DFT results

TiMoPt4 [F-43m]
functional: PET-OMat-S (machine-learned potential)
unit cell volume: 397.4 Å³
number of atoms in the cell: 24